Calculations on RhWO5 (space group Pmma, #51) with r2SCAN meta-GGA yield a density ρ of 7.664 g/cm^3, a mean nearest-neighbour distance of 1.901 angstrom, an a-axis lattice constant of 6.834 angstrom, a b lattice parameter of 3.766 angstrom, a unit cell dimension c of 6.175 angstrom and a mean nearest-neighbour (NN) distance of tungsten for a coordination number of 5 of 1.908 angstrom. With r2SCAN meta-GGA, we obtain for Zr6Rh5Cu (space group Immm) a real part ε_1 of the complex permittivity for 633 nm light of -6.2 and an ε_2 at 633 nm of 10. Calculations on AuOsBr6 (space group C2/m, #12) with r²SCAN+rVV10 yield an Os–Br nearest-neighbor distance of 2.43 angstrom and an Au–Br nearest-neighbor distance of 2.58 angstrom. Calculations on KScSnF6 (space group P3) with HSE06 hybrid DFT yield a calculated smallest direct gap of 6.01 eV, a calculated band gap with SOC of 5.74 eV and a calculated spin-orbit-corrected direct band-gap energy of 5.97 eV. With GGA-PBEsol, we obtain for WPb3S4Se4 (space group R3m, #160) a median ħω of optical transitions of 1.937 eV. With HSE06 hybrid DFT, we obtain for Zr on Sc's site in zircon-type ScPO4 (space group I41/amd) a (0/+) donor level above the valence band of 5.56 eV and a (0/+) donor level below the conduction band of 1.13 eV. Calculations on Ta2Ru2CN (space group Pm) with vdW-DF-cx yield a DOS near E_F (about ±0.2 eV) of 0.530 states/eV per atom. With r²SCAN+rVV10, we obtain for La3N2 (space group R-3m, #166) a ρλ along the worst axis of 28.2 ×10⁻¹⁶ Ω m². With r²SCANh, we obtain for ZnAlON (space group I41md) a calculated VBM–CBM gap of 3.25 eV. With r2SCAN meta-GGA, we obtain for Zn2PdO4 (space group P4122) (at 600 K) a cubic force at classical thermal amplitudes (% of harmonic) of 21, a percentage share of four-phonon interactions in the scattering of heat-conducting phonons of 10 and a percentage contribution of tunneling to thermal conductivity of 7. With DD-RSH-CAM, we obtain for a Ba-site vacancy (VBa) in BaBi2B4O10 (space group P21/c, #14) a (2-/2+) transition level above the valence band of 1.70 eV and a (2-/2+) transition level below the conduction band of 4.18 eV. Calculations on In2SeS2 (space group R-3m, #166) with r²SCAN+rVV10 yield a density ρ of 5.30 g/cm^3, an energy above the convex hull of competing phases of 33 meV/atom and a cohesion energy of 3.52 eV/atom. With r²SCAN+rVV10, we obtain for KInH (space group R-3m) a CIELAB lightness L* of 69, a CIELAB a* of -5, a color parameter b* of 2 and a CIELAB chroma of 6. With r²SCAN+U, we obtain for Sr(VO)2(AsO4)2 (space group P212121, #19) an energy above hull (E_hull) of 0.0 meV/atom and a density ρ of 4.23 g/cm^3. Calculations on AuIn (space group Pm-3m) with r2SCAN meta-GGA yield a net magnetic moment μ of 0.00 μB per atom. With r²SCAN + spin-orbit coupling, we obtain for free carriers (electrons) in SmAgPb (space group P63mc, #186) (remark: The undoped crystal's own electrons and holes change the coefficient by 10 μV/K or more up to 10²¹ per cm³ at 300 K, up to 10²¹ at 600 K and up to 10²¹ at 900 K, and the second set's often at heavier doping and lower temperature too. Those values hang on the overlap, and on giving electrons and holes the same relaxation time. r2SCAN can close a real gap. In the DFT code and without spin-orbit coupling, HSE06 gives these bands no gap) a S at carrier concentration 1e+18 cm⁻³ and T = 900 K of -32 μV K⁻¹, a S at carrier concentration 1e+19 cm⁻³ and T = 900 K of -33 μV K⁻¹, a S at carrier concentration 1e+20 cm⁻³ and T = 900 K of -36 μV K⁻¹ and a S at carrier concentration 1e+21 cm⁻³ and T = 900 K of -48 μV K⁻¹.